First-principles data

| formula | space group | functional | result |
|---|---|---|---|
| Ru-Rh compound Ru2Rh | #63 | r2SCAN | conventional cell volume 163.3 Å³; number of formula units Z 4 |
| NaAs3O4Cl2 | P1 | r2SCANh | conventional cell volume (Z = 1) 213.1 Å³ |
| Mo-Cu-Ru-Ni compound MoCu2Ru2Ni3 | #25 | PBEsol | conventional cell volume 96.99 Å³; number of atoms in the cell 8 |
| C5SiZr4 | #160 | r2SCAN+rVV10 | conventional cell volume (hexagonal axes, 30 atoms) 454.0 Å³ |
| barium indium ruthenium oxide BaIn2RuO6 | #2 | r2SCAN | conventional cell volume (40 atoms) 536.8 Å³ |
| tin platinum telluride SnPt3Te8 | #12 | r2SCAN+D3(BJ) | conventional cell volume (Z = 2) 631.3 Å³; volume per atom 26.30 Å³ |
| AsCuGeS | #160 | PBEsol | conventional cell volume (hexagonal axes, Z = 3) 236.6 Å³ |
| ordered GaP0.4As0.6 | #119 | PET-OMat-S (machine-learned potential) | conventional cell volume 451.8 Å³; number of atoms in the cell 20 |
| GeNbO6Sc | #30 | r2SCAN | conventional cell volume (Z = 4) 389.5 Å³ |
| Na2O2STi | #15 | HSE06 | conventional cell volume 413.3 Å³; number of formula units Z 4 |
| C4H2S4 | P1 | rev-vdW-DF2 | conventional cell volume 153.9 Å³; number of atoms in the cell 10; volume per atom 15.39 Å³ |
| lutetium cobalt carbide LuCoC2 | #38 | r2SCAN | conventional cell volume (8 atoms) 90.19 Å³ |